First-principles data

In experiments on ZnGa2Te4 (phase not stated), the heat capacity is 174.8 J/(mol K) (300 K, smoothed values). With DFT-PBEsol, we obtain for defect chalcopyrite ZnGa<sub>2</sub>Te<sub>4</sub> (No. 82) an average linear CTE at 300 K of 8.799 ppm/K, a thermodynamic Grüneisen parameter γ<sub>th</sub> at 300 K of 0.679, a C<sub>p</sub> at 300 K of 169.19 J/(mol K) and a S_298.15 of 294.98 J/(mol K).